DFT results

When Ta$_{2}$Ti$_{2}$C$_{3}$ in C2/m is calculated with r2SCAN, the avg. Bader vol. (Ti) is 8.7 Å3, the avg. Bader vol. (Ta) is 14.8 Å3 and the avg. Bader vol. (C) is 12.1 Å3.
When CaPdAu5 in I-4m2 is calculated with r2SCAN, the avg. Bader vol. (Ca) is 13.2 Å3, the avg. Bader vol. (Pd) is 16.6 Å3 and the avg. Bader vol. (Au) is 20.7 Å3.
We ran r2SCAN on KRh2P2 in I4/mmm and found that its avg. Bader vol. (K) is 20.4 Å3, its avg. Bader vol. (Rh) is 17.5 Å3 and its avg. Bader vol. (P) is 22.4 Å3.
We ran r2SCAN on Zr2Ti4Ga3C3 in C2/c and found that its avg. Bader vol. (Zr) is 14.5 Å3, its avg. Bader vol. (Ti) is 9.5 Å3, its avg. Bader vol. (Ga) is 21.8 Å3 and its avg. Bader vol. (C) is 13.3 Å3.
We ran r2SCAN on Bi$_{2}$Pd$_{8}$Sc in C2/m and found that its avg. Bader vol. (Sc) is 10.0 Å3, its avg. Bader vol. (Pd) is 17.5 Å3 and its avg. Bader vol. (Bi) is 20.5 Å3.
We ran r2SCAN on SnRh$_{6}$Sc$_{5}$ in Immm and found that its avg. Bader vol. (Sc) is 10.0 Å3, its avg. Bader vol. (Rh) is 21.7 Å3 and its avg. Bader vol. (Sn) is 17.7 Å3.
We ran r2SCAN on AgCu$_{3}$ in Cmmm and found that its avg. Bader vol. (Cu) is 12.0 Å3 and its avg. Bader vol. (Ag) is 15.7 Å3.
When Cs$_{4}$SbBr in C2/c is calculated with r2SCAN+rVV10, the avg. Bader vol. (Cs) is 45.9 Å3, the avg. Bader vol. (Sb) is 78.3 Å3 and the avg. Bader vol. (Br) is 40.9 Å3.
We ran r2SCAN on AlNi$_{2}$Y$_{2}$ in Immm and found that its avg. Bader vol. (Y) is 16.2 Å3, its avg. Bader vol. (Ni) is 21.9 Å3 and its avg. Bader vol. (Al) is 17.1 Å3.
When Pd$_{4}$Mg$_{3}$Sc in P4/mmm is calculated with r2SCAN, the avg. Bader vol. (Sc) is 10.4 Å3, the avg. Bader vol. (Mg) is 5.6 Å3 and the avg. Bader vol. (Pd) is 25.7 Å3.
When ZrAgZnSn in Pmmm is calculated with r2SCAN, the avg. Bader vol. (Zr) is 15.6 Å3, the avg. Bader vol. (Ag) is 20.4 Å3, the avg. Bader vol. (Zn) is 16.8 Å3 and the avg. Bader vol. (Sn) is 23.5 Å3.
We ran r2SCAN on LaMgNi10 in Pmmm and found that its avg. Bader vol. (La) is 19.0 Å3, its avg. Bader vol. (Mg) is 6.0 Å3 and its avg. Bader vol. (Ni) is 13.4 Å3.
We ran r2SCAN on Sc4Sb2AsSe in P2/m and found that its avg. Bader vol. (Sc) is 11.8 Å3, its avg. Bader vol. (Sb) is 36.6 Å3, its avg. Bader vol. (As) is 31.8 Å3 and its avg. Bader vol. (Se) is 30.7 Å3.
When Pd$_{2}$Mg$_{8}$Si in C2/m is calculated with r2SCAN, the avg. Bader vol. (Mg) is 7.7 Å3, the avg. Bader vol. (Pd) is 51.2 Å3 and the avg. Bader vol. (Si) is 46.9 Å3.
When PtYBa in P4/nmm is calculated with r2SCAN, the avg. Bader vol. (Ba) is 32.9 Å3, the avg. Bader vol. (Y) is 17.9 Å3 and the avg. Bader vol. (Pt) is 43.4 Å3.
When Sc15C19 in P4/mnc is calculated with r2SCAN, the avg. Bader vol. (Sc) is 9.8 Å3 and the avg. Bader vol. (C) is 14.1 Å3.
We ran r2SCAN+rVV10 on Cs$_{6}$H$_{5}$I in C2/m and found that its avg. Bader vol. (Cs) is 43.2 Å3, its avg. Bader vol. (H) is 22.4 Å3 and its avg. Bader vol. (I) is 58.7 Å3.
We ran r2SCAN+rVV10 on As$_{8}$Se$_{3}$ in R$\bar{3}$m and found that its avg. Bader vol. (As) is 21.5 Å3 and its avg. Bader vol. (Se) is 25.8 Å3.
We ran r2SCAN on Pt$_{12}$Mn$_{3}$Si in P4/mmm and found that its avg. Bader vol. (Mn) is 9.6 Å3, its avg. Bader vol. (Pt) is 16.5 Å3 and its avg. Bader vol. (Si) is 10.4 Å3.
When RbTlCdI4 in P21/m is calculated with r2SCAN+rVV10, the avg. Bader vol. (Rb) is 30.0 Å3, the avg. Bader vol. (Tl) is 33.9 Å3, the avg. Bader vol. (Cd) is 22.4 Å3 and the avg. Bader vol. (I) is 52.4 Å3.
We ran r2SCAN on PdRh$_{3}$Zr$_{4}$ in Pm and found that its avg. Bader vol. (Zr) is 14.1 Å3, its avg. Bader vol. (Rh) is 22.7 Å3 and its avg. Bader vol. (Pd) is 22.1 Å3.
We ran r2SCAN+rVV10 on SbOF3 in P42/mnm and found that its avg. Bader vol. (Sb) is 8.6 Å3, its avg. Bader vol. (O) is 13.9 Å3 and its avg. Bader vol. (F) is 14.2 Å3.
When Sn$_{3}$ZnNb$_{12}$ in Pmmm is calculated with r2SCAN, the avg. Bader vol. (Nb) is 17.5 Å3, the avg. Bader vol. (Zn) is 16.3 Å3 and the avg. Bader vol. (Sn) is 22.2 Å3.
We ran r2SCAN on BaSn(PO4)2 in C2/m and found that its avg. Bader vol. (Ba) is 25.3 Å3, its avg. Bader vol. (Sn) is 9.4 Å3, its avg. Bader vol. (P) is 2.8 Å3 and its avg. Bader vol. (O) is 15.9 Å3.